First-principles data

formula & space group & functional & energy above the hull (EAH) [meV atom⁻¹] & cohesive energy [eV per atom] & DOS at the Fermi level [per eV per atom] & unrenormalised electronic heat capacity coefficient [mJ/(mol K²)] & mass density [g/cm3] & ΔE$_{f}$ with SOC [eV per atom] \\
\hline
KAmPo$_{2}$ & R-3m, no. 166 & r2SCAN+rVV10 & 9 & 3.28 & 0.82 & 7.72 & 7.44 & -1.129 \\